Simulation summary

With r2SCAN with HSE06 band edges, we obtain for interstitial Mg in inverse spinel Ga$_2$MgO$_4$ (Imma, #74) (remark: further charges may be stable) a unpaired electrons (charge +2) of 0.00 and a unpaired electrons (charge +1) of 1.

With HSE06, we obtain for Ag$_4$CdGe$_2$S$_7$ (Cc, #9) a theoretical least direct gap of 1.91 eV and a theoretical band gap with spin-orbit coupling of 1.84 eV.

With r²SCAN, we obtain for CTi (Cmmm, #65) a theoretical band gap of 0.00 eV.

Calculations on Ba$_3$Sb$_4$ (Fdd2, #43) with r2SCAN+rVV10 yield a bulk over shear modulus of 1.94, a longitudinal sound speed of 3.10 km/s, a transverse sound speed of 1.72 km/s, a mean sound speed of 1.91 km/s, a Debye temperature of 167 K and a minimum lattice thermal conductivity of 0.31 W/(m K).

Calculations on electrons in BiInWO6 (P-31c) with HSE06 + SOC yield a Seebeck coefficient at 600 K (doping 1e+18 per cm³) of -617 μV/K, a Seebeck coefficient at 600 K (doping 1e+19 per cm³) of -420 μV/K, a Seebeck coefficient at 600 K (doping 1e+20 per cm³) of -228 μV/K and a Seebeck coefficient at 600 K (doping 1e+21 per cm³) of -75 μV/K.

Calculations on FeO$_{24}$P$_6$Sb$_2$V$_3$ (P1, #1) with r2SCAN+U shifted to the HSE06 gap yield a refractive index at long wavelengths of 1.82, an electronic permittivity of 3.31, a refractive index at 589 nm of 1.88, a birefringence at long wavelengths of 0.086, a birefringence at 589 nm of 0.116 and an onset of direct absorption at 1 per μm of 2.44 eV.

With r2SCAN+rVV10, we obtain for IS$_2$SbSr (P2$_1$/m, #11) a field gradient Vzz (Sr) of 4.85 ×10²¹ V/m², a field gradient's asymmetry (Sr) of 0.41, a quadrupole coupling size (Sr) of 35.7 MHz, a highest NQR line (Sr) of 5.87 MHz, a field gradient Vzz (Sb) of -27.9 ×10²¹ V/m² and a field gradient's asymmetry (Sb) of 0.84.

With r2SCAN+U, we obtain for CoFeMnO$_4$ (P4$_1$22, #91) an electrons per atom (filled shells, O 2p) of 5.2 and a band centre from the valence band top (filled shells, O 2p) of -4.44 eV.

With r2SCAN+rVV10, we obtain for Hf2BCl2 (R-3m) a colour CIELAB (L*) of 63, a colour CIELAB (a*) of -2, a colour CIELAB (b*) of 21 and a colour CIELAB (C*) of 21.

With r2SCAN+rVV10, we obtain for Cl$_6$HgNa$_2$Pb (R3, #146) a distance to the next valence band of 0.64 eV.

With GGA-PBEsol, we obtain for MoSi$_3$Zr$_4$ (I4/mcm, #140) a shear modulus of 96 GPa and a Young's modulus of 239 GPa.

Calculations on O$_7$Sc$_3$W (C222$_1$, #20) with r2SCAN+U yield a density of 5.69 g/cm³.